Crystal, Space group, System, Theory, Remark, Defect formation enthalpy ΔHf [eV]
GaIn₃Mg₂O₈, R-3m, "Mg_In⁰, 56-atom cell, from the pure elements", DFT-HSE06, doubtful: it includes the strain energy of another functional's geometry, 0.43